Crystal; Space group; Method; ΔEf [eV atom⁻¹]
lanthanum hafnium oxide (La₂HfO₄); Cmce, orthorhombic; r2SCAN; -3.4